Simulation summary

According to r2SCAN+U, monoclinic TiV2O5 in #9 has a unit cell volume (32 atoms) of 335.7 Å³.
At the PBE level, orthorhombic Zr3TaB6 in #38 shows a unit cell volume (Z = 2) of 222.2 Å³.
According to PBEsol, tetragonal WGeSi in #107 has a unit cell volume (Z = 2) of 84.85 Å³.
According to HISS+SOC, Pt3Cd in Pm-3m has a unit cell volume (4 atoms) of 63.21 Å³ and a volume per atom of 15.80 Å³.